Calculated properties

1. Ba2HgTe2F2 [P-4m2]: HSE06 unit cell volume 199.7 Å³, number of formula units Z 1
2. KMnVO₄ [P321, No. 150]: PBEsol unit cell volume (Z = 2) 221.8 Å³
3. TaW₂ [Cmmm, No. 65]: r2SCAN unit cell volume 198.3 Å³, number of formula units Z 4
4. CdHg₂Se₃ [P3m1, No. 156]: PBE unit cell volume (6 atoms) 183.1 Å³
5. HfAu₃ [Pmmn, No. 59]: MS2 unit cell volume 139.4 Å³, number of atoms in the cell 8
6. ScAg4Sn [F-43m]: r2SCAN unit cell volume (24 atoms) 470.4 Å³
7. PbSb [P6̄m2, No. 187]: LAK unit cell volume 64.29 Å³, number of formula units Z 1
8. Cs5KH6 [C2/m]: r2SCAN+rVV10 unit cell volume (24 atoms) 708.5 Å³